DFT results

[DFT-PBEsol] InAlAsP (space group P-4m2): min. optical phonon freq. at Γ (imag. as negative) = 54.48 1/cm, isotropic average of the lattice thermal conductivity tensor at room temperature = 17.58 W/(m·K), κ_ph(300 K) perpendicular to the c axis = 20.10 W/(m·K), directionally averaged lattice thermal conductivity at room temperature without isotope scattering = 17.61 W/(m·K)
[DFT-PBEsol] trigonal Cd5HgS3Se3 (space group P3m1): min. optical phonon freq. at Γ (imag. as negative) = 19.63 1/cm
[r²SCAN+rVV10] orthorhombic ordered Hf3Te0.5Se1.5 (space group Amm2): min. optical phonon freq. at Γ (imag. as negative) = 68.19 1/cm
[PET-OMat-S (machine-learned potential)] tetragonal PdTiZr (space group I4mm): min. optical phonon freq. at Γ (imag. as negative) = 122.2 1/cm
[MACE-MPA-0 (machine-learned potential)] CsRb3Gd4O8 (space group R-3m): min. optical phonon freq. at Γ (imag. as negative) = 57.77 1/cm
[DFT-r2SCAN] tetragonal Pb2Ru (space group I4/mcm), at 1.5 gigapascals: min. optical phonon freq. at Γ (imag. as negative) = 49.50 1/cm
[PET-MAD-S 1.6 (machine-learned potential)] rhombohedral ordered AlAs0.2Sb0.8 (space group R3m), at 6 gigapascals: min. optical phonon freq. at Γ (imag. as negative) = 33.63 1/cm
[DFT-HSE06] hexagonal ordered SrAgP0.5As0.5 (space group P-6m2), at 1 gigapascals: min. optical phonon freq. at Γ (imag. as negative) = 66.46 1/cm
[DFT-r2SCAN] tetragonal NiFe3Hf8 (space group P422): min. optical phonon freq. at Γ (imag. as negative) = 70.20 1/cm
[PET-OMAD-S (machine-learned potential)] CdZn3Se4 (space group R3m), +1.2% biaxial strain in the (11-20) plane: min. optical phonon freq. at Γ (imag. as negative) = 34.56 1/cm
[HSE06+D3(BJ)] 1T-TiS2 (space group P-3m1), +2% uniaxial strain along [11-20], other dimensions held: min. optical phonon freq. at Γ (imag. as negative) = 146.5 1/cm
[SevenNet-0+D3(BJ) (machine-learned potential)] triclinic BiBa4P3O10 (space group P1): min. optical phonon freq. at Γ (imag. as negative) = 42.39 1/cm
[DFT-r2SCAN] trigonal magnesium orthogermanate (space group P-3m1), lattice parameters set to Mg2SiO4 values: min. optical phonon freq. at Γ (imag. as negative) = 132.1 1/cm, relative permittivity ε_r (electronic contribution, averaged over directions) = 2.967, isotropically averaged refractive index n(λ → ∞) = 1.723, signed birefringence (n_ε − n_ω) = 0.048; vs observed: unstrained Mg2GeO4 (spinel, Fd-3m): refractive index = 1.768 (at 589 nm)
[PET-MAD-S 1.6 (machine-learned potential)] tetragonal PtIrScMg (space group P4mm): min. optical phonon freq. at Γ (imag. as negative) = 108.4 1/cm
[PET-OMAD-S (machine-learned potential)] cubic In4ScY3 (space group Im-3m): min. optical phonon freq. at Γ (imag. as negative) = 36.00 1/cm
[DFT-r2SCAN] Ag3TiRh4 (space group P4/mmm): min. optical phonon freq. at Γ (imag. as negative) = 89.48 1/cm